Calculations on Fm-3m ErAs(100) on P-4m2 AlInP2(001) [zincblende (100)] with r2SCAN+rVV10 (remark: this method failed a lab check: work of separation) yield a work of separation W_sep of 1.30 J/m2.

Calculations on NiGeO₂ (P1, No. 1) with r2SCAN+U yield an average volume per atom of 12.6 A^3/atom.

Calculations on Ba₂TiIrO₆ (Fm3̄m, No. 225) with r²SCAN yield a K_0 of 187 GPa.

Calculations on C3H7N9O (P21/c) with r2SCAN+rVV10 yield a splitting of the top two valence bands of 0.00 eV.

With HSE06, we obtain for KTlPaCl₆ (P3̄1c, No. 163) a computed smallest direct band-gap energy E_g,dir of 3.40 eV.

With r2SCAN+rVV10 with HSE06 band edges, we obtain for Pnma SrZrO3(001) on Cmc21 Sr2Nb2O7(010) an E_v(film) - E_v(substrate) of 0.280 eV and an E_c(film) - E_c(substrate) of 1.53 eV.

With r²SCAN, we obtain for RaGa₂ (P6/mmm, No. 191) a first-neighbor distance r(Ga–Ga) of 2.58 Å and a nearest-neighbour Ra–Ga distance of 3.70 Å.

With GAM, we obtain for RbNaSe (P4/nmm, No. 129) a K_0 of 18 GPa.

Calculations on SrIn₂CrF₈ (P1̄, No. 2) with r2SCAN+U yield an electron band mass of 0.70 mₑ.

Calculations on ordered Sn₁.₅Si₁.₅C₄ (R3m, No. 160) (at 3 GPa) with PET-MAD-S 1.6 (machine-learned potential) yield an average volume per atom of 12.0 A^3/atom.

Calculations on scheelite-type NaIO₄ with r²SCAN yield a highest polar longitudinal optical phonon frequency of 873 cm⁻¹.

Calculations on Ti₃ReNi₂ (P4/mmm, No. 123) with r2SCAN+rVV10 yield a mean density of states in a window of roughly ±0.2 eV centred on E_F of 1.019 states/eV per atom.